Calculated properties

vdW-DF3-opt2 predicts that K2SeCl4I2 (I4/mmm) has a conventional cell volume of 552.9 Å³, a number of formula units Z of 2 and a volume per atom of 30.71 Å³. r²SCAN gives TiHfAsP (P-6m2) a volume of the conventional unit cell of 139.9 Å³ and a number of formula units Z of 2. r²SCAN gives Al5Ni2RhCo2 (P4mm) (remark: doubtful) a cell volume (Z = 1) of 120.3 Å³ and a volume per atom of 12.03 Å³. PBEsol predicts that NbWO4 (Cmmm) has a volume of the unit cell of 136.0 Å³ and a number of formula units Z of 2. vdW-DF2 predicts that BaSrO4 (C2/m) has a conventional cell volume of 198.0 Å³, a number of formula units Z of 2 and a volume per atom of 16.50 Å³. HSE06 predicts that Sn3In5Au3Cu (Cm) has a unit cell volume (Z = 2) of 567.8 Å³. GFN1-xTB (tight binding) gives Ti4HfN5 (Immm) a unit-cell volume of 186.7 Å³ and a number of formula units Z of 2. PBEsol gives Ba3MnSb2O6 (P-3m1) a cell volume (Z = 1) of 200.5 Å³.